At the r2SCAN level, ScAl2C2 (P-3m1) (spin-orbit: if heavy) shows a logarithmic average phonon frequency ω_log in r2SCAN, including any spin-orbit correction of 32.0 meV, a clean-limit λL (r2SCAN, SOC-corrected where applicable) of 48 nm, a r2SCAN superconducting coherence length in the clean limit, including any spin-orbit correction of 2089 nm and a product λ⟨ω²⟩ of EPC constant and mean square phonon frequency in r2SCAN, with any SOC correction of 622 meV².